hafnium zirconium oxide Hf3ZrO [C2/m], (001) slab by r2SCAN -> non-dissociative NH3 adsorption energy with the r2SCAN functional -1.07 eV